Computed values

SnHfS$_{2}$Se$_{2}$ (space group Pm, monoclinic) by PBE+D3(BJ) → unit cell volume (6 atoms) 142.8 Å³
AlAu$_{3}$ (space group P6$_{3}$/mmc, hexagonal) by HSE06 → unit cell volume 134.3 Å³, number of formula units Z 2
IrMo (space group Pm$\bar{3}$m, cubic) by PBEsol → unit cell volume (Z = 1) 30.10 Å³
SnInYSrO$_{6}$ (space group R3, rhombohedral) by r2SCAN → unit cell volume (hexagonal axes) 423.8 Å³, number of atoms in the cell 30
ZrWGe (space group P-62m) by PET-OMAD-S (machine-learned potential) → unit cell volume 153.4 Å³, number of atoms in the cell 9, volume per atom 17.04 Å³
calcium pyrotantalate (space group C2/m, monoclinic) by r2SCAN → unit cell volume 352.4 Å³, number of atoms in the cell 22
Fe$_{3}$NO$_{4}$F$_{3}$ (space group R3, rhombohedral) by PBE+U → unit cell volume (hexagonal axes) 543.2 Å³, number of atoms in the cell 33, volume per atom 16.46 Å³
Ba4MgZn3Ge4 (space group I-42m) by PET-OMat-S (machine-learned potential) → unit cell volume (24 atoms) 667.8 Å³
UMg2Ru2 (space group I4/mmm) by r2SCAN → unit cell volume 181.3 Å³, number of atoms in the cell 10, volume per atom 18.13 Å³
ZnCd$_{4}$SeTe$_{4}$ (space group I$\bar{4}$m2, tetragonal) by LDA → unit cell volume 613.3 Å³, number of formula units Z 2
Li$_{4}$Cu (space group I4/m, tetragonal) by PBEsol → unit cell volume (10 atoms) 154.8 Å³, volume per atom 15.48 Å³
Hg$_{2}$CdMgTe$_{4}$ (space group Pmm2, orthorhombic) by r2SCAN → unit cell volume (8 atoms) 280.0 Å³
BeRb$_{2}$O$_{2}$ (space group I4/mmm, tetragonal) by HSE06 → unit cell volume 212.3 Å³, number of formula units Z 2
defect chalcopyrite zinc gallium selenide by LDA → unit cell volume 320.9 Å³, number of atoms in the cell 14
Mo5SiP2 (space group I4/mcm) by PBE → unit cell volume (32 atoms) 451.5 Å³
Zn$_{3}$Ni$_{2}$CoIr$_{3}$Y$_{6}$ (space group Imm2, orthorhombic) by r2SCAN → unit cell volume (Z = 2) 575.1 Å³
BaMg6Si2 (space group P4/mmm) by r2SCAN → unit cell volume 210.8 Å³, number of formula units Z 1
AlB2-type ZrB2 (space group P6/mmm) by rev-vdW-DF2 → unit cell volume (3 atoms) 30.66 Å³
YGa2N3 (space group P21/m) by PET-OMat-S (machine-learned potential) → unit cell volume 160.5 Å³, number of atoms in the cell 12, volume per atom 13.38 Å³
PbI2 (space group P42/mnm) by PBE → unit cell volume (6 atoms) 287.6 Å³
LiBGeO$_{4}$ (space group I$\bar{4}$, tetragonal) by SevenNet-0 (machine-learned potential) → unit cell volume (14 atoms) 145.1 Å³
Zr$_{3}$C$_{2}$ (space group P6$_{3}$/mmc, hexagonal) by MACE-MPA-0 (machine-learned potential) → unit cell volume 158.9 Å³, number of formula units Z 2
Zr2Bi (space group I4/mmm) by r²SCAN+rVV10 → unit cell volume (Z = 4) 283.0 Å³
Nb$_{2}$W$_{5}$TaC$_{6}$ (space group Pm, monoclinic) by PBE → unit cell volume 164.7 Å³, number of atoms in the cell 14, volume per atom 11.77 Å³